Within r²SCAN+rVV10, Sr3P2S8 (R-3c) is found to have a pressure coefficient of the band gap dE_g/dP of -41.9 meV/GPa, a theoretical band-gap deformation potential dE_g/d ln V of 1.32 eV, a theoretical V(∂Eg^dir/∂V) of 1.26 eV and a bulk modulus of 31.4 GPa.

C12H8Cl3NO2S (P-1) was studied in r²SCAN+rVV10, where its pressure coefficient of the band gap dE_g/dP equals -80.9 meV/GPa, its theoretical band-gap deformation potential dE_g/d ln V equals 0.84 eV, its theoretical V(∂Eg^dir/∂V) equals 0.98 eV and its bulk modulus equals 10.4 GPa.

Within r²SCAN+U, perovskite YTiO3 (Pnma) is found to have a pressure coefficient of the band gap dE_g/dP of -12.5 meV/GPa, a theoretical band-gap deformation potential dE_g/d ln V of 2.33 eV, a theoretical V(∂Eg^dir/∂V) of 1.47 eV, a volume scaling exponent of the magnetic moment of 0.08 and a bulk modulus of 186 GPa. Experiment gives it a bulk modulus of 163 GPa (GdFeO3-type perovskite, isothermal, from high-pressure compression).

Within r2SCAN meta-GGA, AgIn2SbO6 (R3) is found to have a pressure coefficient of the band gap dE_g/dP of 18.9 meV/GPa, a theoretical band-gap deformation potential dE_g/d ln V of -2.64 eV, a theoretical V(∂Eg^dir/∂V) of -2.46 eV and a bulk modulus of 140 GPa.

BiO(IO3) (Pca21) was studied in r²SCAN+rVV10, where its pressure coefficient of the band gap dE_g/dP equals -44.9 meV/GPa, its theoretical band-gap deformation potential dE_g/d ln V equals 3.03 eV, its theoretical V(∂Eg^dir/∂V) equals 3.02 eV and its bulk modulus equals 67.4 GPa.

Within r²SCAN+rVV10, CaSn2GeTe4 (P2/m) is found to have a pressure coefficient of the band gap dE_g/dP of -71.7 meV/GPa, a theoretical band-gap deformation potential dE_g/d ln V of 3.35 eV, a theoretical V(∂Eg^dir/∂V) of 2.77 eV and a bulk modulus of 46.7 GPa.

RbLi2(BH4)3 (P6_222) was studied in r2SCAN meta-GGA, where its pressure coefficient of the band gap dE_g/dP equals 121 meV/GPa, its theoretical band-gap deformation potential dE_g/d ln V equals -2.06 eV, its theoretical V(∂Eg^dir/∂V) equals -2.06 eV and its bulk modulus equals 17.0 GPa.

Sr3AsN (Pnma) was studied in r²SCAN+rVV10, where its pressure coefficient of the band gap dE_g/dP equals -39.1 meV/GPa, its theoretical band-gap deformation potential dE_g/d ln V equals 2.05 eV, its theoretical V(∂Eg^dir/∂V) equals 2.05 eV and its bulk modulus equals 52.5 GPa.